compound; space group; experiment; theory; compression modulus [GPa]
YBi2O4Br; P4/mmm; -; r²SCAN+rVV10; 79
Rh; Fm-3m; bulk modulus 271 GPa (fcc); PET-OMAD-S (machine-learned potential); 275
PtAg; P4/mmm; -; r2SCAN meta-GGA; 173
full-Heusler LiPd2Si; -; -; r2SCAN meta-GGA; 152